| Crystal | Space group | Method | Result |
|---|---|---|---|
| Zn3MnCr8Te16 | R3m | r²SCAN+rVV10 | saturation magnetisation μ_0M_s 0.46 T; spin polarisation at the Fermi level 92 % |
| CrRhBr6 | C2 | r²SCAN+U+rVV10 | saturation magnetisation μ_0M_s 0.17 T |
| orthorhombic Cr₅SiV₆ | Immm | DFT-r2SCAN | saturation magnetisation μ_0M_s 0.071 T; spin polarisation at the Fermi level -42 % |
| monoclinic Cr₃F₁₂MoRb₂ | C2/m | r²SCAN+U | saturation magnetisation μ_0M_s 0.32 T; spin polarisation at the Fermi level 100 % |